Compound & Space group & System & Theory & Remark & Result \\
\hline
PbSb2O6-type CaSb2O6 & P-31m & Si on Sb's site & r²SCAN with HSE06 band edges & further charges may be stable & emission bandwidth at room temperature for electron capture by a center of charge 0 0.75 eV \\
4H-silicon carbide & - & Sc on the C site (ScC), 2b position, fractional coordinates 1/3, 2/3, 0.44 & DD-RSH-CAM & further charges may be stable & photoluminescence linewidth at room temperature for recombination of a valence-band hole with the defect in charge state -1 0.40 eV \\
trigonal BaO3Sr2 & P-3m1 & O vacancy defect (VO), 2d position, fractional coordinates 1/3, 2/3, 0.82 & r²SCAN with HSE06 band edges & further charges may be stable & photoluminescence linewidth at room temperature for recombination of a valence-band hole with the defect in charge state +1 0.48 eV \\
tetragonal lanthanum copper oxysulfide & P4/nmm & La antisite on the Cu site (LaCu) & r²SCAN with HSE06 band edges & further charges may be stable & photoluminescence linewidth at room temperature for recombination of a valence-band hole with the defect in charge state +1 0.40 eV \\
orthorhombic Be2S3Zn & Fdd2 & S antisite on the Zn site (SZn) & r²SCAN with HSE06 band edges & - & photoluminescence linewidth at room temperature for recombination of a valence-band hole with the defect in charge state -1 0.62 eV \\
tetragonal lead titanate & - & Ti antisite on the Pb site (TiPb) & DD-RSH-CAM & further charges may be stable & emission bandwidth at room temperature for electron capture by a center of charge +2 0.72 eV \\
orthorhombic As4SnSr3 & Pnma & Si on the As site (SiAs), on the 8d position, fractional coordinates 0.13, 0.53, 0.96 & r²SCAN+rVV10 with HSE06 band edges & - & emission bandwidth at room temperature for electron capture by a center of charge 0 0.26 eV \\
monoclinic AsAuO4 & C2/c & Mo on the As site (MoAs) & r²SCAN with HSE06 band edges & - & photoluminescence linewidth at room temperature for recombination of a valence-band hole with the defect in charge state 0 0.37 eV \\
tetragonal ordered ZnSe0.5S0.5 & P-4m2 & Ce on the Zn site (CeZn) & r²SCAN with HSE06 band edges & - & photoluminescence linewidth at room temperature for recombination of a valence-band hole with the defect in charge state 0 0.28 eV \\
rhombohedral yttrium oxyfluoride & R-3m & Mg on the Y site (MgY) & r²SCAN with HSE06 band edges & - & emission bandwidth at room temperature for electron capture by a center of charge 0 0.83 eV \\
tetragonal Be2N2Sr & I4/mcm & C on the N site (CN) & r²SCAN with HSE06 band edges & - & photoluminescence linewidth at room temperature for recombination of a valence-band hole with the defect in charge state -1 0.59 eV \\
tetragonal OSZn2 & I-42d & S self-interstitial (S_i) & r²SCAN with HSE06 band edges & - & emission bandwidth at room temperature for electron capture by a center of charge +1 0.40 eV \\
tetragonal BeCd3Te4 & I-42m & Te self-interstitial (Te_i) & r²SCAN+rVV10 with HSE06 band edges & - & emission bandwidth at room temperature for electron capture by a center of charge +1 0.24 eV \\
orthorhombic CdCsO9P3 & Pnma & Cd antisite on the Cs site (CdCs) & r²SCAN with HSE06 band edges & - & photoluminescence linewidth at room temperature for recombination of a valence-band hole with the defect in charge state 0 0.80 eV \\
hexagonal CuLa3S7Si & P63 & Si antisite on the Cu site (SiCu) & r²SCAN with HSE06 band edges & further charges may be stable & photoluminescence linewidth at room temperature for recombination of a valence-band hole with the defect in charge state +1 0.37 eV \\
CaSe2O5 & Pbca & N on O's site, site 8c at 0.24 0.13 0.77 & r²SCAN with HSE06 band edges & - & emission bandwidth at room temperature for electron capture by a center of charge 0 0.62 eV \\